We ran DFT-r2SCAN on Y$_{3}$SbO$_{3}$ (Pnma, orthorhombic) and found that its cell volume V (Z = 8) is 1040 Å³. When HfTaAl$_{6}$ (P4/mmm, tetragonal) is calculated with DFT-r2SCAN, the cell volume (8 atoms) is 130.5 Å³. We ran HISS on Ca2Rh2Hg (Immm) and found that its unit-cell volume (Z = 2) is 215.9 Å³. When Er$_{2}$BiS$_{2}$ (I4/mmm, tetragonal) is calculated with SevenNet-l3i5 (machine-learned potential) (remark: doubtful: it relaxed to a cell whose proportions differ from the given one's by over 8%), the cell volume is 263.7 Å³ and the number of atoms in the cell is 10. We ran DFT-PBEsol on Pb3SnS4 (Cmmm) and found that its conventional cell volume (Z = 2) is 403.4 Å³ and its volume per atom is 25.21 Å³. When Ga$_{4}$TeSe$_{3}$ (P3m1, trigonal) is calculated with PBE+D3, the unit cell volume is 214.4 Å³ and the number of formula units Z is 1. We ran DFT-r2SCAN on KNa$_{3}$Al$_{4}$Si$_{4}$O$_{16}$ (I$\bar{4}$, tetragonal) and found that its cell volume V (56 atoms) is 776.7 Å³. We ran DFT-PBE on OsIrB (P2$_{1}$3, cubic) and found that its cell volume V is 146.6 Å³, its number of atoms in the cell is 12 and its volume per atom is 12.22 Å³. We ran PET-OMat-S+D3(BJ) (machine-learned potential) on potassium calcium bromide (R$\bar{3}$, rhombohedral) and found that its unit cell volume (hexagonal axes, 30 atoms) is 1060 Å³. We ran SevenNet-0 (machine-learned potential) on AlGa$_{2}$SbO$_{7}$ (Cm, monoclinic) and found that its unit-cell volume (Z = 2) is 272.7 Å³. When BeHgCdO3 (Imm2) is calculated with DFT-r2SCAN, the volume of the conventional unit cell (Z = 2) is 150.9 Å³ and the volume per atom is 12.57 Å³. When La2AlIn3Te6 (Cm) is calculated with DFT-PBEsol, the unit cell volume is 785.1 Å³ and the number of formula units Z is 2. When Zn3AsICl2 (Pm) is calculated with r2SCAN+rVV10, the unit cell volume (7 atoms) is 185.9 Å³ and the volume per atom is 26.56 Å³. When Cs2NaAlBr6 (Fm-3m) is calculated with DFT-r2SCAN, the cell volume V (Z = 4) is 1296 Å³. We ran DFT-r2SCAN on Pd5AuAs2 (Immm) and found that its unit cell volume (16 atoms) is 264.0 Å³ and its volume per atom is 16.50 Å³. We ran DFT-r2SCAN on rhombohedral LaFeO3 (R-3c) and found that its unit-cell volume (hexagonal axes, Z = 6) is 366.5 Å³ and its volume per atom is 12.22 Å³. We ran PET-OMat-S (machine-learned potential) on AlB$_{3}$N$_{4}$ (P6$_{3}$mc, hexagonal) and found that its unit cell volume is 113.3 Å³ and its number of formula units Z is 2. We ran HSEsol on Ca$_{2}$ZnO$_{3}$ (C2/c, monoclinic) and found that its conventional cell volume (Z = 8) is 625.9 Å³. When LaNi$_{2}$Sn$_{2}$ (I4/mmm, tetragonal) is calculated with DFT-r2SCAN, the unit-cell volume (10 atoms) is 208.3 Å³. When ZnTaSbO6 (F-43m) is calculated with SevenNet-0+D3(BJ) (machine-learned potential), the volume of the unit cell is 481.7 Å³, the number of formula units Z is 4 and the volume per atom is 13.38 Å³. When Ag$_{6}$BiAsO$_{8}$ (R3, rhombohedral) is calculated with DFT-r2SCAN, the volume of the unit cell (hexagonal axes) is 687.7 Å³ and the number of atoms in the cell is 48. When ScNi$_{3}$B$_{2}$ (P6/mmm, hexagonal) is calculated with DFT-r2SCAN, the cell volume V (6 atoms) is 61.80 Å³ and the volume per atom is 10.30 Å³. We ran rev-vdW-DF2 on Sn(NH$_{3}$)ICl (P1, triclinic) and found that its volume of the conventional unit cell is 140.3 Å³ and its number of formula units Z is 1. We ran PET-OMat-S (machine-learned potential) on B2NSb (R3m) and found that its conventional cell volume (hexagonal axes) is 145.9 Å³ and its number of formula units Z is 3. We ran SOGGA11 on Ga$_{3}$Al$_{2}$As$_{4}$Sb (Imm2, orthorhombic) and found that its conventional cell volume is 480.0 Å³ and its number of atoms in the cell is 20. We ran GFN1-xTB (tight binding) on ZrSi$_{2}$N$_{4}$ (P2$_{1}$/m, monoclinic) and found that its unit cell volume (Z = 2) is 179.9 Å³ and its volume per atom is 12.85 Å³. We ran DFT (LDA) on zinc arsenide (P4$_{2}$/nmc, tetragonal) and found that its volume of the unit cell (40 atoms) is 767.6 Å³. We ran DFT-PBEsol on MgCd$_{6}$Se$_{5}$Te$_{2}$ (R3m, rhombohedral) and found that its cell volume (hexagonal axes) is 1246 Å³ and its number of atoms in the cell is 42. We ran r2SCAN+U+rVV10 on FeWCl$_{6}$ (Cc, monoclinic) and found that its unit cell volume (Z = 4) is 757.8 Å³ and its volume per atom is 23.68 Å³. When magnesium metaphosphate (P$\bar{3}$1m, trigonal) is calculated with DFT-r2SCAN, the conventional cell volume (9 atoms) is 77.48 Å³ and the volume per atom is 8.609 Å³. When InGa$_{5}$N$_{3}$As$_{3}$ (P3m1, trigonal) is calculated with DFT-PBEsol, the volume of the unit cell is 207.3 Å³, the number of atoms in the cell is 12 and the volume per atom is 17.28 Å³. We ran WC on TlInCuCl$_{2}$Br$_{2}$ (Cmcm, orthorhombic) and found that its unit cell volume (28 atoms) is 717.9 Å³ and its volume per atom is 25.64 Å³.